DFT results

* K3CaHP2O8 (C2/m), holes: r2SCAN with spin–orbit coupling Seebeck coefficient at 300 K (doping 1e+18 per cm³) 680 μV/K, Seebeck coefficient at 300 K (doping 1e+19 per cm³) 482 μV/K, Seebeck coefficient at 300 K (doping 1e+20 per cm³) 286 μV/K, Seebeck coefficient at 300 K (doping 1e+21 per cm³) 118 μV/K
* monoclinic InCaF5 (C2/c, monoclinic), free holes: HSE06 with spin–orbit coupling Seebeck coefficient at 300 K (doping 1e+18 per cm³) 724 μV/K, Seebeck coefficient at 300 K (doping 1e+19 per cm³) 526 μV/K, Seebeck coefficient at 300 K (doping 1e+20 per cm³) 329 μV/K
* trigonal Ca3Te2S (P-3m1, trigonal), free holes: r2SCAN with spin–orbit coupling Seebeck coefficient at 300 K (doping 1e+18 per cm³) 388 μV/K, Seebeck coefficient at 300 K (doping 1e+19 per cm³) 201 μV/K, Seebeck coefficient at 300 K (doping 1e+20 per cm³) 70 μV/K, Seebeck coefficient at 300 K (doping 1e+21 per cm³) 25 μV/K
* rhombohedral TiZnO3 (R-3c, rhombohedral), negative charge carriers (e⁻): r2SCAN with spin–orbit coupling Seebeck coefficient at 300 K (doping 1e+18 per cm³) -715 μV/K, Seebeck coefficient at 300 K (doping 1e+19 per cm³) -517 μV/K, Seebeck coefficient at 300 K (doping 1e+20 per cm³) -321 μV/K, Seebeck coefficient at 300 K (doping 1e+21 per cm³) -138 μV/K
* rhombohedral In2Zn3Te6 (R3, rhombohedral), free holes: HSE06 with spin–orbit coupling Seebeck coefficient at 300 K (doping 1e+18 per cm³) 464 μV/K, Seebeck coefficient at 300 K (doping 1e+19 per cm³) 274 μV/K, Seebeck coefficient at 300 K (doping 1e+20 per cm³) 110 μV/K, Seebeck coefficient at 300 K (doping 1e+21 per cm³) 28 μV/K
* Ba2V2O7 (P-1), holes: HSE06 with spin–orbit coupling Seebeck coefficient at 300 K (doping 1e+18 per cm³) 724 μV/K, Seebeck coefficient at 300 K (doping 1e+19 per cm³) 526 μV/K, Seebeck coefficient at 300 K (doping 1e+20 per cm³) 327 μV/K, Seebeck coefficient at 300 K (doping 1e+21 per cm³) 125 μV/K
* cation-ordered orthorhombic TiZnN2, negative charge carriers (e⁻): r2SCAN with spin–orbit coupling Seebeck coefficient at 300 K (doping 1e+18 per cm³) -554 μV/K, Seebeck coefficient at 300 K (doping 1e+19 per cm³) -358 μV/K, Seebeck coefficient at 300 K (doping 1e+20 per cm³) -173 μV/K, Seebeck coefficient at 300 K (doping 1e+21 per cm³) -59 μV/K
* orthorhombic BiLaO3 (Pnma, orthorhombic), negative charge carriers (e⁻): r2SCAN with spin–orbit coupling Seebeck coefficient at 300 K (doping 1e+18 per cm³) -677 μV/K, Seebeck coefficient at 300 K (doping 1e+19 per cm³) -479 μV/K, Seebeck coefficient at 300 K (doping 1e+20 per cm³) -286 μV/K, Seebeck coefficient at 300 K (doping 1e+21 per cm³) -123 μV/K
* PbNb3S6 (P63/mcm), electrons: HSE06 with spin–orbit coupling Seebeck coefficient at 300 K (doping 1e+18 per cm³) 12 μV/K, Seebeck coefficient at 300 K (doping 1e+19 per cm³) 12 μV/K, Seebeck coefficient at 300 K (doping 1e+20 per cm³) 12 μV/K, Seebeck coefficient at 300 K (doping 1e+21 per cm³) 16 μV/K
* orthorhombic RbH2PO2 (Pnma, orthorhombic), negative charge carriers (e⁻): HSE06 with spin–orbit coupling Seebeck coefficient at 300 K (doping 1e+18 per cm³) -586 μV/K, Seebeck coefficient at 300 K (doping 1e+19 per cm³) -388 μV/K, Seebeck coefficient at 300 K (doping 1e+20 per cm³) -201 μV/K, Seebeck coefficient at 300 K (doping 1e+21 per cm³) -61 μV/K
* monoclinic NiN2Se2 (C2/m, monoclinic), free holes: r2SCAN with spin–orbit coupling (remark: The undoped crystal's own electrons and holes change the coefficient by 10 μV/K or more up to 10²⁰ per cm³ at 300 K, up to 10²⁰ at 600 K and up to 10²⁰ at 900 K, and the second set's often at heavier doping and lower temperature too. Those values, of which some even have their sign reversed, hang on the gap, and on giving electrons and holes the same relaxation time. r2SCAN usually makes a gap too narrow. HSE06 gives these bands a gap of 0.30 eV) Seebeck coefficient at 300 K (doping 1e+18 per cm³) -47 μV/K, Seebeck coefficient at 300 K (doping 1e+19 per cm³) -25 μV/K, Seebeck coefficient at 300 K (doping 1e+20 per cm³) 73 μV/K, Seebeck coefficient at 300 K (doping 1e+21 per cm³) 26 μV/K
* Ba2Cu2HfS5 (C2/m), electrons: HSE06 with spin–orbit coupling Seebeck coefficient at 300 K (doping 1e+18 per cm³) -447 μV/K, Seebeck coefficient at 300 K (doping 1e+19 per cm³) -254 μV/K, Seebeck coefficient at 300 K (doping 1e+20 per cm³) -100 μV/K, Seebeck coefficient at 300 K (doping 1e+21 per cm³) -26 μV/K